[r2SCAN meta-GGA] Ta2AlC MAX phase (space group P63/mmc): cell volume V (8 atoms) = 114.1 Å³
[GGA-PBEsol] In2ZnTi (space group P4/mmm): unit cell volume = 72.49 Å³, number of formula units Z = 1
[r2SCAN+rVV10] CoS2 (space group Pa-3): unit cell volume (Z = 4) = 166.8 Å³
[r2SCAN+U] PuKI4 (space group Cmc21): cell volume = 1194 Å³, number of formula units Z = 4, volume per atom = 49.76 Å³
[GGA-PBEsol] TaV3 (space group Fm-3m): conventional cell volume = 226.9 Å³, number of atoms in the cell = 16
[r2SCAN meta-GGA] Ir3P2 (space group P-4m2): unit cell volume (5 atoms) = 72.00 Å³
[r2SCAN meta-GGA] GaRuCr (space group I4mm): volume of the unit cell (Z = 2) = 81.42 Å³
[GGA-PBEsol] Co4ScY3Mg6 (space group Cm): unit cell volume (28 atoms) = 572.2 Å³, volume per atom = 20.44 Å³
[GGA-PBE] InIr (space group P63/mmc): conventional cell volume (Z = 2) = 83.40 Å³
[rVV10] D022 Al3Nb: unit cell volume (Z = 2) = 128.6 Å³
[r2SCAN meta-GGA] AlRbBr6 (space group P1): unit cell volume (Z = 1) = 315.4 Å³
[r2SCAN meta-GGA] Zn4CdS2Te3 (space group Cm): cell volume = 516.3 Å³, number of formula units Z = 2